Calculated properties

Task: estimate the HSE result for CsI$_{3}$Sn [P6$_{3}$].
Answer: unit-cell volume 585.2 Å³ and number of atoms in the cell 10

Q: What does GGA-PBEsol give for Pd$_{7}$Ti [P$\bar{6}$m2]?
A: The volume of the unit cell (8 atoms) is 116.4 Å³.

Task: estimate the r2SCAN+rVV10+SOC result for CdMg$_{3}$S$_{4}$ [R$\bar{3}$m].
Answer: volume of the unit cell (hexagonal axes, 24 atoms) 435.5 Å³ and volume per atom 18.14 Å³

Task: estimate the r²SCAN result for α-PdCl2 [Pnnm].
Answer: unit cell volume 146.9 Å³ and number of formula units Z 2

Q: What does r2SCAN+U give for NiAsO3 [R-3]?
A: The volume of the unit cell (hexagonal axes) is 621.6 Å³, the number of atoms in the cell is 60 and the volume per atom is 10.36 Å³.

Task: estimate the AM05 result for Cu$_{3}$Sn [P6$_{3}$/mmc].
Answer: volume of the conventional unit cell 110.9 Å³ and number of atoms in the cell 8

Task: estimate the r²SCAN result for CdIn$_{4}$SSb$_{4}$ [R3m].
Answer: volume of the unit cell (hexagonal axes) 1002 Å³ and number of atoms in the cell 30

Task: estimate the GGA-PBEsol result for NbSiO4 [I41md].
Answer: volume of the conventional unit cell (24 atoms) 232.9 Å³

Task: estimate the PET-OMat-S (machine-learned potential) result for CdO$_{2}$Zn [R3m].
Answer: cell volume V (hexagonal axes, 12 atoms) 175.2 Å³

Task: estimate the r²SCAN result for Be$_{2}$Ta$_{3}$ [P4/mbm].
Answer: cell volume 140.7 Å³ and number of formula units Z 2

Task: estimate the CHGNet 0.3.0 (machine-learned potential) result for antifluorite ORb$_{2}$.
Answer: volume of the conventional unit cell 326.3 Å³ and number of formula units Z 4

Q: What does GGA-PBEsol give for CuInO$_{4}$Sn [Imma]?
A: The unit cell volume is 354.5 Å³ and the number of formula units Z is 4.

Task: estimate the r²SCAN result for Sr2CdMoO6 [#12].
Answer: cell volume (20 atoms) 272.2 Å³

Q: What does r2SCAN+SOC give for Pb$_{3}$Se$_{4}$Sn [P4/mmm]?
A: The volume of the conventional unit cell is 230.2 Å³ and the number of atoms in the cell is 8.

Task: estimate the AM05 result for delta-CsI$_{3}$Pb [Pnma].
Answer: unit cell volume (Z = 4) 940.0 Å³ and volume per atom 47.00 Å³

Task: estimate the r²SCAN result for Hg$_{4}$Mg$_{2}$S$_{4}$SeTe [Cm].
Answer: cell volume V (24 atoms) 648.3 Å³ and volume per atom 27.01 Å³

Task: estimate the rVV10 result for C$_{3}$GeSi$_{4}$ [R3m].
Answer: unit cell volume (hexagonal axes, 24 atoms) 332.6 Å³

Task: estimate the r2SCAN+rVV10 result for Fe$_{3}$Pd$_{2}$Sb$_{10}$ [P2$_{1}$2$_{1}$2].
Answer: cell volume (Z = 2) 642.9 Å³ and volume per atom 21.43 Å³

Task: estimate the HSE03 result for Hf$_{2}$InMo [Cmmm].
Answer: unit cell volume 160.7 Å³ and number of atoms in the cell 8

Task: estimate the TM result for CoCu [Pmma].
Answer: unit cell volume 44.02 Å³, number of atoms in the cell 4 and volume per atom 11.00 Å³

Q: What does r²SCAN give for SrBi2O4 [C2/m]?
A: The unit-cell volume is 532.3 Å³ and the number of atoms in the cell is 28.

Task: estimate the r²SCAN result for Ca$_{4}$MgTe$_{5}$ [Immm].
Answer: cell volume (20 atoms) 625.5 Å³ and volume per atom 31.27 Å³

Task: estimate the r2SCAN+rVV10 result for Mg$_{6}$ZnZr$_{2}$ [I4/mmm].
Answer: unit-cell volume (Z = 2) 381.4 Å³

Q: What does r²SCAN give for CoAl6Pb2 [P-62m]?
A: The unit cell volume is 175.3 Å³, the number of atoms in the cell is 9 and the volume per atom is 19.48 Å³.

Q: What does HSE give for Al$_{3}$Cu$_{2}$NiZr$_{3}$ [P$\bar{6}$2m]?
A: The volume of the unit cell (Z = 1) is 146.8 Å³ and the volume per atom is 16.32 Å³.

Q: What does PET-MAD-S 1.6 (machine-learned potential) give for Al$_{3}$AsB$_{4}$N$_{6}$ [R3m]?
A: The volume of the conventional unit cell (hexagonal axes, Z = 3) is 375.1 Å³.

Task: estimate the LDA result for Cu$_{2}$GaInO$_{4}$ [P2/m].
Answer: unit cell volume 95.55 Å³ and number of formula units Z 1

Q: What does HSE give for TaVMn [Imma]?
A: The volume of the unit cell is 165.6 Å³, the number of atoms in the cell is 12 and the volume per atom is 13.80 Å³.

Q: What does PET-OMat-S (machine-learned potential) give for LiSr2Ge3 [Pnnm]?
A: The volume of the conventional unit cell is 615.9 Å³ and the number of atoms in the cell is 24.

Q: What does rVV10 give for Pt$_{2}$Se$_{6}$Sn [P$\bar{3}$m1]?
A: The cell volume V (Z = 1) is 210.8 Å³.

Task: estimate the rSCAN result for MoSi$_{2}$Ti [Pmn2$_{1}$].
Answer: unit-cell volume 115.4 Å³, number of formula units Z 2 and volume per atom 14.43 Å³

Task: estimate the PET-OMat-S (machine-learned potential) result for Co$_{4}$Ni [I4/m].
Answer: unit cell volume 108.3 Å³ and number of formula units Z 2